Computed values

When AgO6TeTi (space group C2/c) (at a temperature of 300 K) is calculated with r²SCAN, the intragrain lattice thermal conductivity along a for a grain size of 100 nm is 5.9 W/m-K, the lattice contribution to the thermal conductivity along b within one grain of size 100 nm is 4.7 W/m-K and the lattice thermal conductivity along the c axis within a single 100 nm grain is 2.6 W/m-K.
When Cu2FeLi3O6 (space group C2/m) is calculated with r2SCAN+U, the E_above_hull is 26 meV/atom and the volumetric mass density is 4.74 g/cm³.
We ran HSE on the Nb–vacancy complex (NbSn–VSn) in rutile O2Sn (remark: Nb_Sn–v_Sn can rearrange into a lower defect; shallow levels aren't counted) and found that its lowest stable net charge is -3 e.
When Ag2MoO5 (space group C2/c) is calculated with r²SCAN, the ΔE to next VB (same spin) is 0.28 eV.
When a neutral Ag-site vacancy (VAg) in Ag2S2SnTe (space group Imm2) (Ag-rich regime) is calculated with r2SCAN+rVV10, the energy of formation is 0.62 eV.
When NbW5 (space group Cmmm) is calculated with r²SCAN, the mean Bader charge on niobium atoms is 0.80 e and the mean Bader charge on tungsten atoms is -0.16 e.
When Be2H8LiNa3 (space group P-3m1) is calculated with r2SCAN + spin-orbit coupling, the valence-band spin splitting Δv is 0.00 meV, the valence-band spin-splitting coefficient α is 0.00 eV Å, the spin-splitting energy ΔE (CB) is 0.00 meV and the spin-splitting coefficient αCB is 0.00 eV Å.
We ran r2SCAN+U on Sr3FeTc2O9 (space group P-3m1) and found that its max. atomic-sphere spin moment ms is 3.93 Bohr magnetons.